Calculated properties

According to MACE-MPA-0 (machine-learned potential), tetragonal GaGe₂Sb (I-42d) has a cell volume of 426.8 Å³ and a number of formula units Z of 4.